Computed values

* Ta2WB2 in P4/mbm: DFT (r2SCAN) formation energy -0.7 eV per atom
* Al2SbP in P-4m2, (112) surface: r2SCAN+rVV10 surface ionization potential 5.3 eV
* Sr3SeS2 in P-3m1: GW (G0W0@r2SCAN) theoretical direct band gap 4.65 eV, Z factor at the valence band edge 0.79, Z_CBM 0.83, theoretical band gap in the presence of spin-orbit coupling 4.03 eV, theoretical direct band gap with SOC 4.59 eV
* CuPuCl6 in C2/m: r2SCAN+U+rVV10 energy above the ground-state hull 52 meV per atom, theoretical density 4.21 g/cc, ΔEf with SOC -1.531 eV per atom
* LuPtSi in Pnma: DFT (r2SCAN) formation energy -1.3 eV per atom
* La4SiAsTe2 in P2/m: r2SCAN+rVV10 imaginary part of the dielectric constant due to interband transitions at 3 eV 8.3, imaginary part of the dielectric constant due to interband transitions at 5 eV 8.9
* orthorhombic silicon diarsenide: r2SCAN+D4 E_exf per unit area 17.3 meV Å⁻²
* CaLa3Ir8 in R3m: DFT (r2SCAN) optical dielectric constant (real part, 633 nm) -13, Im(ε) at 633 nm 36
* Ti5RuPd4 in P4/mmm, recoil-free γ-ray resonance absorption by ruthenium-99: DFT (r2SCAN) Ru IS vs. Ru metal 0.16 mm/s, Ru quadrupole coupling constant 0.43 mm/s, electric field gradient Vzz at Ru 5.58 ×10²¹ V/m², EFG asymmetry (Ru) 0.00
* CaFe2O4-type magnesium aluminium oxide, temp. 600 K: DFT (r2SCAN) κL 5.3 W/m·K, lattice thermal conductivity κ_pure of isotopically pure material 5.3 W/m·K, lattice thermal conductivity κL for 100 nm grains 4.9 W/m·K, lattice thermal diffusivity 1.2 mm²/s, CV per unit volume 4.33 MJ/(m³ K), heat-capacity-weighted anharmonic linewidth (% of frequency) 4.1
* Ag3ScF6 in P6322: r2SCAN shifted to the HSE06 gap long-wavelength limit of the optical refractive index n∞ 1.63, high-frequency dielectric constant ε∞ 2.67, n at 589 nm 1.65, Δn (long-wavelength limit) 0.005, refractive-index anisotropy at 589 nm 0.005, Vd 45
* Mg3PtIn3 in P63/mmc: DFT (r2SCAN) volume per atom 21 Å3/atom
* Na2Hf2ZrS6 in C2/m: DFT (r2SCAN) absolute value of the nuclear quadrupole coupling constant of hafnium 479 MHz, highest Hf NQR frequency 102 MHz, electric field gradient Vzz at Zr -1.72 ×10²¹ V/m², EFG asymmetry (Zr) 0.44, absolute value of the nuclear quadrupole coupling constant of zirconium 7.33 MHz, highest Zr NQR frequency 2.13 MHz
* Rb2PdI6 in Fm-3m, K substituting for Rb, 1 in 8: hybrid DFT (HSE06) substitution energy 0.2 eV
* AgSb(PO4)2 in P-3, electron carriers: HSE06 + spin-orbit coupling 600 K Seebeck coefficient when doped to 1e+18 carriers per cubic centimeter -508 μV K⁻¹, 600 K Seebeck coefficient when doped to 1e+19 carriers per cubic centimeter -312 μV K⁻¹, 600 K Seebeck coefficient when doped to 1e+20 carriers per cubic centimeter -135 μV K⁻¹
* CuAlF6 in R-3: DFT (r2SCAN) Cu RMS displacement per axis at 298 K 0.062 angstrom, Al RMS displacement per axis at 298 K 0.065 angstrom, F RMS displacement per axis at 298 K 0.088 angstrom